Calculated properties

SnMo2S5Se [Cm] (-3% biaxial strain in the (001) plane) was studied in r²SCAN+rVV10, where its first-shell Mo bond distance (max.) equals 2.784 Å and its perpendicular strain ε_⊥ along the (001) normal equals 1.988 %.
V₆Cr₂Mo₃In [Immm] (external pressure of 3 GPa) was studied in r2SCAN meta-GGA, where its first-shell Mo bond distance (max.) equals 3.043 Å and its volume change equals -1.370 %.